Computed values

V3C2 in R-3c, (01-12) surface, ending in V over C / r2SCAN meta-GGA / surface relaxation Δz of the outer V atoms (relative to the slab center, outward positive): -0.20 angstrom
RhSeF in P3m1 / r2SCAN+rVV10 / elastic tensor component C11: 170 GPa / elastic tensor component C12: 56.8 GPa / elastic tensor component C13: 33.0 GPa / elastic tensor component C33: 50.5 GPa / elastic tensor component C44: 22.7 GPa / elastic tensor component C14: -14.6 GPa
SrPtGa in P-6m2 / r2SCAN meta-GGA / enthalpy of formation: -0.9 eV per atom
Ir2InPb in P4/mmm, with the lattice vectors of Ir2InGa / MS-PBEl / density of states within about 0.2 eV of the Fermi energy: 0.296 states/eV per atom
Heusler Ni2MnAl / r2SCAN meta-GGA / normalized volume derivative of the magnetic moment, (V/M)(dM/dV): 0.56
BaSrCaMg in Pm, 2 + 2 superlattice / DFT (PBEsol) / Debye temperature ΘD from the average sound velocity: 134.8 K
CuAlTeS in Cc / a search for surface states (r2SCAN) (remark: may differ on a face or cut of like energy) / calculated Eg(surface, semilocal): 1.24 eV
Mg2Ru3Ga5 in C2/c / r2SCAN meta-GGA / ħω_p: 1.81 eV / rms electron group velocity at EF: 2.27 ×10⁵ m/s / ρ0λ product: 39.6 ×10⁻¹⁶ Ω m² / ωp,min: 1.33 eV / largest intraband plasma frequency: 2.38 eV / ρλ product along the best axis: 26.8 ×10⁻¹⁶ Ω m²